orthorhombic CuCoSnS4 (Imma) was studied in r2SCAN with spin–orbit coupling (remark: The undoped crystal's own electrons and holes change the coefficient by 10 μV/K or more up to 10¹⁹ per cm³ at 600 K and up to 10²⁰ at 900 K, and the second set's often at heavier doping and lower temperature too. Those values, of which some even have their sign reversed, hang on the gap, and on giving electrons and holes the same relaxation time. r2SCAN usually makes a gap too narrow), where its Seebeck coefficient at zero doping and T = 300 K equals -389 μV/K, its Seebeck coefficient at zero doping and T = 600 K equals -230 μV/K and its Seebeck coefficient at zero doping and T = 900 K equals -179 μV/K.